According to r²SCAN, HgZn3O4 (space group Pmn21) has a Cv (T = 50 K) of 44.0 J/(mol K), a Cv (T = 100 K) of 82.4 J/(mol K), a Cv (T = 200 K) of 137.6 J/(mol K), a Cv (T = 298 K) of 164.8 J/(mol K), a Cv (T = 600 K) of 189.6 J/(mol K) and a Cv (T = 1000 K) of 196.0 J/(mol K).

At the r²SCAN level, O12 Pt1 Sr4 Ti3 (space group P4/m) shows a Cv (T = 50 K) of 70 J/(mol K), a Cv (T = 100 K) of 184 J/(mol K), a Cv (T = 200 K) of 328 J/(mol K), a Cv (T = 298 K) of 398 J/(mol K), a Cv (T = 600 K) of 468 J/(mol K) and a Cv (T = 1000 K) of 486 J/(mol K).